r2SCAN+rVV10 predicts that BiOI(001) (P4/nmm) covered by C(0001) (P6_3/mmc) (remark: this method failed a lab check: work of separation) has a work per unit area to separate the interface into two free surfaces of 0.27 J/m2. PBEsol predicts that Re3Ag (space group Cmmm) has a frequency of the lowest Γ-point optical mode (negative values denote imaginary frequencies) of -91.73 cm⁻¹. r2SCAN gives VTa2C2 (space group R-3m, rhombohedral) a volume-normalized absorption cross section of a small nanosphere in water (400–700 nm) of 11 μm²/μm³ and a volume-normalized absorption cross section of a small nanosphere in water (700–1350 nm) of 5.6 μm²/μm³. r2SCAN gives HT-PtTiGe a volume of 15.6 Å³/atom. r2SCAN+rVV10 predicts that CoPd3Se8 (space group C2/m) has a volume of 19.4 Å³/atom. r2SCAN predicts that the (001) surface of VWO4 (space group Pbcn) has a surface energy γ of 1.09 J/m2. r2SCAN+rVV10 predicts that TlKSiSeS2 (space group C2/m, monoclinic) has a n(Se 4p) per atom summed over filled states of 4.6, an occupied Se 4p band center relative to the valence band maximum of -1.82 eV, a n(S 3p) per atom summed over filled states of 4.7 and an occupied S 3p band center relative to the valence band maximum of -2.64 eV. r2SCAN predicts that the (101) face of Mn5B6 (space group Cmmm, orthorhombic) has a surface energy γ of 2.40 J/m2. r2SCAN predicts that the (01-12) face of Cr3CoMg2S8 (space group R-3m, rhombohedral) (outermost layer half a layer of Cr, subsurface 2 S, from the bulk band edges) has a conduction band minimum below the vacuum level of 5.41 eV. r2SCAN gives Sc5Sb3 (space group P6_3/mcm, hexagonal) a net magnetization of 0.084 T and a spin polarisation P(E_F) of 1 %. r2SCAN with HSE06 band edges predicts that the LaPd5/Ge(110) interface (remark: this method failed its lab check) has a Schottky barrier Φ_n of 0.69 eV and a Schottky barrier Φ_p of -0.04 eV. r2SCAN+rVV10 gives AuCdRbSe2 (space group Cmme, orthorhombic) a n(Se 4p) per atom summed over filled states of 5.0 and an occupied Se 4p band center relative to the valence band maximum of -2.25 eV. r2SCAN+U predicts that Pu3Cs4O10 (space group P-1, triclinic) has a n(Cs 5p) per atom summed over filled states of 5.9, an occupied Cs 5p band center relative to the valence band maximum of -7.71 eV, a n(Pu 6d) per atom summed over filled states of 1.6, an occupied Pu 6d band center relative to the valence band maximum of -4.03 eV, a n(Pu 5f) per atom summed over filled states of 4.8 and an occupied Pu 5f band center relative to the valence band maximum of -2.28 eV. r2SCAN+rVV10 shifted to the HSE06 gap predicts that C3H7NO4 (space group Pna2_1, orthorhombic) has a real part of the refractive index for E ∥ a at 589 nm of 1.61, a refractive index n_b at 589 nm of 1.59 and a c-axis refractive index at 589 nm of 1.56. r2SCAN predicts that CoHC5O4 (space group C2/m, monoclinic) has a volumetric mass density of 2.80 g/cm³. r2SCAN+U gives AgCoSe2O6 (space group Pna2_1, orthorhombic) a ΔE_f of -0.89 eV atom⁻¹.